Computed values

Calculations on BaRhIrGa2 (I-4m2) with DFT (r2SCAN) yield an electronic density of states N(EF) with SO coupling of 0.27 per eV per atom.

With DFT (r2SCAN), we obtain for Ag1 Mg1 O7 P2 (C2, no. 5) (300 K) a κ_lat of 3.2 W/m-K, a phonon thermal conductivity of the isotopically pure crystal of 3.2 W/m-K, a phonon thermal conductivity κph in grains of size 100 nm of 2.5 W/m-K, a lattice thermal diffusivity of 1.3 mm²/s, a constant-volume heat capacity of 2.42 MJ/(m³ K) and a heat-capacity-weighted phonon–phonon linewidth in per cent of frequency of 2.8.

Calculations on the sodium aluminum selenide NaAlSe₂ (I4̄2d, no. 122) (+1.6% strain along [110], no Poisson relaxation) with PET-OMat-S+D3(BJ) (machine-learned potential) (remark: doubtful: it relaxed to a cell whose proportions differ from the given one's by over 8%) yield a strain energy per atom of 0.984 meV per atom and an axial stress under uniaxial loading (tensile positive) of 0.728 GPa.

With GW (G0W0 from r2SCAN), we obtain for Bi2 S2 Se1 (R3̄m, no. 166) a calculated band gap of 1.35 eV.